Simulation summary

intermetallic CoIr(0001) surface (space group P-6m2, No. 187); r2SCAN; H adsorption energy (r2SCAN): -0.716 eV
CSiTa3(130) surface (space group Cmcm, No. 63); r2SCAN; H adsorption energy (r2SCAN): -0.90 eV; DFT-r2SCAN NH2 adsorption energy: -1.00 eV; atomic hydrogen adsorption energy minus NH2 adsorption energy from the r²SCAN meta-GGA: 0.09 eV